DFT-HSE06 predicts that Al on Ge's site next to a vacancy of O in rutile GeO2 (space group P42/mnm) (remark: shallow levels aren't counted) has a maximum stable defect charge q of 1 e and a minimum stable charge of -1 e.

DFT-HSE06 gives a complex of a Ti-for-Zr substitution and a vacant O site in monoclinic zirconia (remark: shallow levels aren't counted) a maximum stable defect charge q of 3 e and a minimum stable charge of -1 e.